DFT results

Compound, Space group, System, Method, Remark, Result, expt.
cubic PaRbS3, #221, -, DD-r2SCANH with spin-orbit coupling, -, calculated band gap 2.1 eV, -
tetragonal Ga3Pt4MgBa2, #115, -, r2SCAN, -, states at the Fermi level per eV per atom of its element (Ba 5d) 0.46; states at the Fermi level per eV per atom of its element (Pt 5d) 0.30; states at the Fermi level per eV per atom of its element (Ga 4s) 0.097; states at the Fermi level per eV per atom of its element (Ga 4p) 0.49, -
hexagonal Zr3C2Sb, #194, -, r2SCAN, -, elastic constant (C11) 255 GPa; elastic constant (C12) 118 GPa; elastic constant (C13) 108 GPa; elastic constant (C33) 280 GPa; elastic constant (C44) 111 GPa, -
monoclinic Bi3RhTe, #11, -, r2SCAN+rVV10, -, absorption of a small sphere in water (400 to 700 nm) 11 μm²/μm³; absorption of a small sphere in water (700 to 1350 nm) 4.3 μm²/μm³, -
Pt2Si(100) on top of InGaAs2(100) [zincblende (110)], -, -, r2SCAN+rVV10, this method failed a lab check: work of separation, work of separation 1.66 J/m², -
1T-niobium disulphide, -, -, HSEsol, -, density of states within about 0.4 eV of the Fermi level 0.443 states/eV per atom, -
monoclinic AlInCu2Se2S2, #5, -, r2SCAN, -, quadrupole coupling size (S) 9.31 MHz; highest NQR line (S) 5.11 MHz, -
orthorhombic platinum diantimonide, #58, -, r2SCAN, -, "electrons per atom (filled shells, Pt 5d) 8.9; band centre from the Fermi level (filled shells, Pt 5d) -4.35 eV; electrons per atom (filled shells, Sb 5s) 1.7; band centre from the Fermi level (filled shells, Sb 5s) -9.79 eV; electrons per atom (filled shells, Sb 5p) 3.3; band centre from the Fermi level (filled shells, Sb 5p) -3.68 eV", -
hexagonal GaScMg, #194, -, r2SCAN, -, energy of formation -0.5 eV/atom, -
tetragonal copper cadmium germanium selenide, -, H_{i}, r2SCAN with HSE06 band edges, -, transition level above valence band (+1/0) 0.84 eV; transition level below conduction band (+1/0) 0.01 eV, -
Cs4La3NpS8, R-3m, 237Np Mössbauer spectrum, r2SCAN+rVV10, -, isomer shift against NpAl2 (Np) 23 mm/s, -
trigonal Ga2Mg2Se2S3, #164, T = 300 K, r2SCAN+rVV10, -, median speed (heat carriers along the best direction) 2.2 km/s; median lifetime (heat carriers along the best direction) 19 ps, -
tetragonal Ir3Sc2Ca, #123, -, SOGGA, -, lowest optical phonon at the zone centre (negative if imaginary) 80.03 cm⁻¹, -
As4S3, Pnma, -, HSE06+D3, -, calculated least direct gap 2.52 eV; density 3.86 g/cm³; energy above competing phases 39 meV/atom, "density = 3.55 g/cm³ (α-dimorphite, directly measured density)"
CsPrZnTe3, Cmcm, -, r2SCAN+rVV10, -, mean on site force constant (Cs) 25 N/m; mean on site force constant (Pr) 96 N/m; mean on site force constant (Zn) 65 N/m; mean on site force constant (Te) 80 N/m, -
rhombohedral Be2FrBO3F2, #155, -, BEEF-vdW, -, bulk modulus 54 GPa, -
tetragonal Hf3CB2, #139, -, r2SCAN, -, "resistivity times mean free path, ρλ (along c) 9.752 10⁻¹⁶ Ω m²", -
orthorhombic Al6Cu6Sr, #71, -, r2SCAN, -, shear modulus 73.9 GPa; Young's modulus 180 GPa; Poisson ratio 0.22; density 5.44 g/cm³; hydrostatic bulk modulus 105 GPa; universal anisotropy index 0.21, -
triclinic NaBaAs3O9·3H2O, #2, -, r2SCAN0, -, calculated band gap 7.0 eV, -
TbMn2Si2, I4/mmm, -, r2SCAN, -, mean Bader charge (Tb) 1.55 e; mean Bader charge (Mn) 0.28 e; mean Bader charge (Si) -1.05 e, -
rhombohedral Al5P2As2Sb, #160, at 1.5 GPa, PBEsol, -, lowest optical phonon at the zone centre (negative if imaginary) 42.40 cm⁻¹, -
triclinic Mo2RuTe4, #1, -, r2SCAN+rVV10, -, gap slope with pressure -50.1 meV/GPa; calculated gap slope with log volume 2.28 eV; calculated least direct gap slope with log volume 1.14 eV; hydrostatic bulk modulus 45.4 GPa, -
rhombohedral NiMg3Cl8, #166, -, HSE06, -, calculated least direct gap 4.51 eV, -
MnTiF6·6H2O, R-3, -, r2SCAN+U+rVV10, -, mean on site force constant (Mn) 167 N/m; mean on site force constant (Ti) 509 N/m; mean on site force constant (O) 589 N/m; mean on site force constant (H) 278 N/m; mean on site force constant (F) 122 N/m, -
AcAu3Si, I4mm, -, r2SCAN, -, colour CIELAB (L*) 86; colour CIELAB (a*) 4; colour CIELAB (b*) 10; colour CIELAB (C*) 11, -
monoclinic InAu2RhBa8, #10, -, r2SCAN, -, energy of formation -0.4 eV/atom, -
monoclinic FeNa2Cl2F4, #12, -, r2SCAN+U, -, hole mass (at 18° from [101]) 3.5 m_e; hole mass (at 9° from [10−1]) 12 m_e, -
monoclinic Sr2SiSe2S2, #11, free holes, HSE06 + spin-orbit coupling, -, highest power factor over relaxation time (300 K) 4.2 ×10¹⁰ W/(m K² s); highest power factor over relaxation time (600 K) 11 ×10¹⁰ W/(m K² s); highest power factor over relaxation time (900 K) 15 ×10¹⁰ W/(m K² s), -
cubic SnIrCoMg, #216, -, r2SCAN, -, mean Bader charge (Mg) 1.62 e; mean Bader charge (Co) -0.22 e; mean Bader charge (Ir) -1.86 e; mean Bader charge (Sn) 0.46 e, -
Li6HfTi2N6, P-3, -, r2SCAN, -, mean Bader basin volume (Li) 2.9 Å³; mean Bader basin volume (Hf) 10.3 Å³; mean Bader basin volume (Ti) 7.8 Å³; mean Bader basin volume (N) 16.0 Å³, -
Ta2ReS2Se4, P3m1, -, r2SCAN, -, density of states within about 0.2 eV of the Fermi level 0.678 states/eV per atom, -
monoclinic BiMn3B4O12, #5, -, r2SCAN+U, -, elastic constant (C46) -5.9 GPa, -